DFT results

According to HSE06 + SOC, Al0.4375Ga0.5625N/GaN on GaN(10−10) (remark: this method failed a lab check: barrier for holes) has a ΔEv (first layer relative to the second layer) of -0.261 eV. According to r2SCAN+rVV10, AgSe6Cl2 in P-1 has a magnetic moment of 0.00 Bohr magnetons per atom. At the r2SCAN+rVV10 level, the Sr-Ca-Bi compound SrCa2Bi2 in P-3m1 (temperature: 300 K) shows a median mean free path Λ of thermal energy carriers of 46 nm, a median phonon group velocity (heat-carrying modes) of 1.7 km/s and a τ_median of heat-conducting phonons of 26 ps. According to r2SCAN, the V-W-Sn compound V3W3Sn2 in R32 has a g(EF) of 0.44 per eV per atom. According to vdW-DF-C09, the Au-In-Sn compound Au3InSn2 in P4mm (remark: doubtful: it includes the strain energy of another functional's geometry) has a formation enthalpy of -0.08 eV/atom. According to r2SCAN+rVV10, the calcium arsenide Ca2As in I4/mmm has a percent change in lattice parameter a per 1% change in volume of 0.40 and a % change in c per 1% change in cell volume of 0.20. At the r2SCAN level, the Sc-Hf-Ga compound ScHf2Ga2 in P4/mbm shows a ⟨V_Bader⟩(Sc) of 12.4 Å3, a ⟨V_Bader⟩(Hf) of 18.9 Å3 and a ⟨V_Bader⟩(Ga) of 23.5 Å3. According to PBEsol, MgHgTe2 in Pmn21 has a hole effective mass mh* harmonically averaged over directions of 0.407 m0. According to r2SCAN, the Pt-Sn compound Pt4Sn in I4/m has an unscreened Drude plasma frequency ħω_p of 5.09 eV, a lowest of the three principal unscreened plasma energies of 4.87 eV, a lowest plasmon frequency of 22.58 eV, a localised surface plasmon Q factor (−ε1/ε2) for 633 nm light of 0.31, a solar absorptance of an opaque sample of 36 % and a luminous transmittance of a 10 nm thick film of 24 %. According to r2SCAN, NbSI in F-43m has a magnetic ordering (Curie) temperature of 8.5 K, a magnetic transition temperature from mean-field theory (MFT) of 232 K, a paramagnetic Curie temperature θp of 232 K and a spin-wave bandwidth of 440 meV. At the r2SCAN level, the Hf-Rh-Cu compound Hf3Rh2Cu in P4/mmm shows an unscreened Drude plasma frequency ħω_p of 4.70 eV, a lowest of the three principal unscreened plasma energies of 2.50 eV, a lowest plasmon frequency of 12.61 eV, a localised surface plasmon Q factor (−ε1/ε2) for 633 nm light of 0.59, a solar absorptance of an opaque sample of 38 % and a luminous transmittance of a 10 nm thick film of 41 %. According to PET-MAD-S 1.6 (machine-learned potential), In4Ga2P5As in P3m1 (uniaxially strained by +4.5% along [1-100]) has an atomic volume of 24.8 Å³/atom. At the HISS level, Pt5Sn2 in P4/mmm shows an atomic volume of 17.2 Å³/atom. According to HSE06, a tin-for-magnesium substitution (13-fold site) in Mg-Ga compound Mg2Ga in P-62m (sublattice concentration 1/18) (remark: doubtful) has a density of electronic states g(E) within roughly 0.4 eV on either side of the Fermi level of 0.279 states/eV per atom. At the r2SCAN+rVV10 level, the barium gold zinc antimonide Ba2Au3ZnSb4 in P-4m2 shows a Ba-5d N(EF) per eV per Ba atom of 0.12, an Au-5d N(EF) per eV per Au atom of 0.080, a Zn-3d N(EF) per eV per Zn atom of 0.005, a Sb-5s N(EF) per eV per Sb atom of 0.024 and a Sb-5p N(EF) per eV per Sb atom of 0.30. At the r2SCAN level, the La-Ag-Sn compound LaAg8Sn3 in P3m1 shows a N(EF) including spin-orbit coupling of 0.35 per eV per atom. According to LDA, a neutral vanadium-on-molybdenum antisite defect (next to 6 S) in Mo3VS6Se2 in Cm (24-atom supercell, referenced to the pure elements) (remark: doubtful: it includes the strain energy of another functional's geometry) has an energy of formation of 0.00 eV. According to HSE06, Ti on Si's site in amorphous Si3N4 (mean over sites) (remark: this method missed its lab check in oxides; a learned potential made the glass; only 3 of 6 sites gave a value) has a vertical CTL (+1 → 0) vs. VBM of 0.97 eV and an unrelaxed charge transition level, energy below E_CBM, +1 → 0 in the +1 geometry of 3.29 eV. According to r2SCAN+rVV10, Y3Zr2Sb3 in P63/mcm has an interband imaginary permittivity ε″ at 3 eV of 10 and an interband imaginary permittivity ε″ at 5 eV of 11. At the HSE06 level, Cs2ZnCl4 in I4/mmm shows a calculated density of 3.519 g/cc, a mean nearest-neighbour distance of 2.759 angstrom, a unit-cell parameter a of 5.179 angstrom, a lattice constant c of 16.64 angstrom and an avg. NN distance at the Cs site (9 neighbors) of 3.580 angstrom. Experiment gives Cs2ZnCl4 (Pnma) a density of 3.329 g/cm³ (pycnometry). At the PBEsol level, the Ni-Cu compound Ni3Cu in R-3m (remark: doubtful: it relaxed to a cell whose proportions differ from the given one's by over 8%) shows an atomic volume of 10.6 Å³/atom. According to HSE06 + SOC, Al8C3N4 in R-3m has a Seebeck coefficient along a at zero doping and T = 300 K of -4 μV K⁻¹, a Seebeck coefficient along a at zero doping and T = 600 K of -10 μV K⁻¹ and a Seebeck coefficient along a at zero doping and T = 900 K of -16 μV K⁻¹. At the HSE06 level, Na2DyIO6 in P21/c (remark: 4f levels left out) shows a calculated E_gap of 4.65 eV. According to r2SCAN+D4, GaB3N4 in Imm2 (under an applied pressure of 4 GPa) has a conduction-band effective mass of 0.47 m0. At the r2SCAN level, GdOCl in P4/nmm (temperature: 600 K) shows an ω at 50% κph accumulation (100 nm grains) of 102 1/cm and an ω at 90% κph accumulation (100 nm grains) of 425 1/cm. At the r2SCAN+rVV10 with HSE06 band edges level, the pyrite-type PdSb2(100)/tetragonal LaOBr(001) contact (remark: this method failed a lab check: a barrier's change between two metals on one substrate) shows a barrier height ΦBn of 1.89 eV and a barrier height ΦBp of 3.14 eV. According to r2SCAN, Tl2Ga2Sb2O7 in P-3m1 has a m*_DOS (electrons) of 0.95 m0, a CB effective density of states at room temperature of 2.3e+19 per cm³, a CB1–CB2 separation of 0.92 eV, a hole mass of 6.5 m0, a valence-band density-of-states effective mass of 17 m0 and an effective DOS Nv (T = 300 K) of 1.7e+21 per cm³. According to r2SCAN, a neutral Ga vacancy (5-fold site) in Y2Pt4InGa3 in P-4m2 (30-atom cell) has a density of electronic states g(E) within roughly 0.4 eV on either side of the Fermi level of 0.456 states/eV per atom. At the r2SCAN+rVV10 level, the tantalum telluride Ta2Te3 in C2/m (temperature: 600 K) shows a cubic force at classical thermal amplitudes (% of harmonic) of 23, a four-phonon percentage of the total scattering rate of heat-carrying phonons of 6 and a percent of lattice heat conduction due to interband phonon tunneling of 4. At the r2SCAN level, the palladium indium selenide Pd5InSe in P4/mmm shows a phonon energy at 50% accumulation of the 77 K electrical resistivity of 11 meV. According to r2SCAN+rVV10, the palladium vanadium telluride PdVTe6 in P-1 has a plasma frequency of 1.98 eV, an rms Fermi velocity ⟨v_F²⟩^(1/2) of 3.17 ×10⁵ m/s, a bulk resistivity × electron mean free path of 42.7 ×10⁻¹⁶ Ω m², a lowest Drude plasma frequency of 1.69 eV, a maximum plasma frequency of 2.30 eV and a resistivity × MFP along the best axis of 33.0 ×10⁻¹⁶ Ω m². According to HSE06+D3, a free-standing 2D crystal of ordered W0.5Mo0.5S0.5Se1.5 in P21/m (2L) has a cleavage energy Ecl of 0.38 J/m².